Formula & Symmetry & System & Theory & Result \\
\hline
FrOH·H$_2$O & Amm2 & - & r²SCAN & O 2p PDOS per atom integrated over occupied states 5.1; VBM-referenced center of mass of the occupied O 2p partial DOS -2.26 eV; H 1s PDOS per atom integrated over occupied states 0.4; VBM-referenced center of mass of the occupied H 1s partial DOS -6.19 eV \\
VTa$_2$NbC$_4$ (vanadium tantalum niobium carbide) & Cmmm & - & PBEsol & ΔE$_f$ -0.61 eV/atom \\
Y$_5$AgSe$_8$ (yttrium silver selenide) & F-43m & - & r²SCAN and r²SCAN+rVV10 & high-frequency dielectric constant ε$_∞$ 6.04; ε$_{ionic}$ 5.89; index of refraction 2.46; birefringence Δn 0.000; electronic zero-frequency reflectivity R(0) 0.178; α$_{el}$ 60.8 Å³ per formula unit \\
Sm3BeCrS7 & P63 & - & r²SCAN & average Sm Bader charge 1.97 e; average Be Bader charge 1.68 e; average Cr Bader charge 1.36 e; average S Bader charge -1.28 e \\
cuprite (Cu$_2$O) & - & mobile holes (h⁺) & HSE06 + SOC & Seebeck coefficient (1e+18 cm⁻³ doping, 900 K) 790 μV/K; Seebeck coefficient (1e+19 cm⁻³ doping, 900 K) 593 μV/K; Seebeck coefficient (1e+20 cm⁻³ doping, 900 K) 400 μV/K; Seebeck coefficient (1e+21 cm⁻³ doping, 900 K) 229 μV/K \\
V$_3$Cr$_3$B$_8$ (vanadium chromium boride) & Pmm2 & - & r²SCAN & total magnetic moment per atom 0.00 Bohr magnetons per atom \\
OsO(PO$_4$) & C2/c & - & r²SCAN shifted to the HSE06 gap & RI (589 nm, ⊥ bc plane) 2.45; refractive index along the b axis at 589 nm 2.47; RI at 589 nm (along c) 5.54 \\
Rb4Hf5O12 & P-3m1 & - & r²SCAN & average Rb Bader charge 0.82 e; average Hf Bader charge 2.65 e; average O Bader charge -1.38 e \\
BaYIn intermetallic & P4/nmm & - & r²SCAN & maximum local spin magnetic moment μ$_{spin}$ within a sphere 0.28 μ_B \\
RbCu$_2$HgCl$_6$ (rubidium copper mercury chloride) & P-1 & - & r²SCAN+U+rVV10 & magnitude of the spin contribution to the copper magnetic moment in the presence of SOC 0.32 μ_B \\
Mg$_2$Cd$_3$SSe$_4$ & R3m & +1.5% equibiaxial strain in (0001), other strain components zero & vdW-DF2 & E$_{strained}$ − E$_{unstrained}$ 3.552 meV atom⁻¹; mean in-plane stress σ$_∥$ (positive = tensile) 1.365 GPa \\
In$_6$SnI$_8$ (indium tin iodide) & R-3 & - & r²SCAN+rVV10 & distance to the convex hull 51 meV atom⁻¹; cohesive energy 2.54 eV/atom; mass per unit volume 4.97 g/cm³; formation energy with SOC -0.453 eV/atom \\
Co$_2$GaAl intermetallic & Fm-3m & - & r²SCAN & calculated band gap 0.00 eV \\
C$_6$H$_4$Br$_2$S & P2$_1$/c & - & r²SCAN+rVV10 & VBM-referenced center of mass of the occupied Br 4p partial DOS -3.21 eV \\
InGeTe$_3$ & P-31m & - & r²SCAN+rVV10 shifted to the HSE06 gap & calculated onset energy in excess of the band gap E$_g$ 0.51 eV; direct-transition absorption onset at α = 10 × 10⁴ cm⁻¹ 1.84 eV; 589 nm absorption coefficient due to k-conserving transitions 22 per μm; ideal solar cell efficiency for a 0.5 μm thick absorber with direct absorption only 19.6 % \\
Mg$_2$Pd$_4$CuSb (magnesium palladium copper antimonide) & R-3m & - & r²SCAN & electric field gradient (EFG) V$_{zz}$ at magnesium nuclei 0.41 ×10²¹ V/m²; EFG asymmetry parameter η at the Mg site 0.00; magnitude of C$_Q$(Mg) 1.96 MHz; highest nuclear quadrupole resonance frequency of magnesium 0.589 MHz; electric field gradient (EFG) V$_{zz}$ at copper nuclei -0.73 ×10²¹ V/m²; EFG asymmetry parameter η at the Cu site 0.00 \\